| Crystal | Symmetry | Functional | Result |
|---|---|---|---|
| BaPdPtAl5 | No. 44 | r2SCAN | unscreened Drude plasma frequency ħω_p 4.74 eV; lowest of the three principal unscreened plasma energies 3.91 eV; lowest volume plasmon energy E_p 12.85 eV; Q_LSP (−ε′/ε″) at 633 nm 0.26; solar absorptance of an opaque sample 39 %; luminous transmittance T_lum for a 10 nm thin film 29 % |
| Sr2AgZn3 | Fmmm | r2SCAN | unscreened Drude plasma frequency ħω_p 4.94 eV; lowest of the three principal unscreened plasma energies 4.45 eV; lowest volume plasmon energy E_p 9.81 eV; Q_LSP (−ε′/ε″) at 633 nm 1.6; solar absorptance of an opaque sample 27 %; luminous transmittance T_lum for a 10 nm thin film 46 % |
| Ti6MoRu | No. 139 | r2SCAN | unscreened Drude plasma frequency ħω_p 3.88 eV; lowest of the three principal unscreened plasma energies 2.70 eV; lowest volume plasmon energy E_p 9.93 eV; solar absorptance of an opaque sample 41 %; luminous transmittance T_lum for a 10 nm thin film 16 %; hyperbolic window width 0.00 eV |
| Mg3ZrRh4 | No. 166 | r2SCAN | unscreened Drude plasma frequency ħω_p 5.09 eV; lowest of the three principal unscreened plasma energies 4.81 eV; lowest volume plasmon energy E_p 15.14 eV; Q_LSP (−ε′/ε″) at 633 nm 0.24; solar absorptance of an opaque sample 41 %; luminous transmittance T_lum for a 10 nm thin film 27 % |
| Ba2ZnIn3Ga4 | No. 115 | r2SCAN | unscreened Drude plasma frequency ħω_p 4.09 eV; lowest of the three principal unscreened plasma energies 2.97 eV; lowest volume plasmon energy E_p 11.23 eV; Q_LSP (−ε′/ε″) at 633 nm 0.04; solar absorptance of an opaque sample 39 %; luminous transmittance T_lum for a 10 nm thin film 18 % |
| ZrRhPtGa | No. 119 | r2SCAN | unscreened Drude plasma frequency ħω_p 2.49 eV; lowest of the three principal unscreened plasma energies 1.90 eV; lowest volume plasmon energy E_p 14.39 eV; solar absorptance of an opaque sample 46 %; luminous transmittance T_lum for a 10 nm thin film 16 %; hyperbolic window width 0.00 eV |
| CaScSe2 | R-3m | r2SCAN | unscreened Drude plasma frequency ħω_p 3.95 eV; lowest of the three principal unscreened plasma energies 3.17 eV; lowest volume plasmon energy E_p 1.79 eV; optical transparency window width ΔE above the plasmon 0.00 eV; solar absorptance of an opaque sample 63 %; luminous transmittance T_lum for a 10 nm thin film 82 % |
| Zr2Pd5Pt | Pbam | r2SCAN | unscreened Drude plasma frequency ħω_p 2.46 eV; lowest volume plasmon energy E_p 9.43 eV; solar absorptance of an opaque sample 43 %; luminous transmittance T_lum for a 10 nm thin film 8 %; hyperbolic window width 0.00 eV; absorptive part ε_2 of the interband dielectric function averaged from 800 to 2500 nm 13 |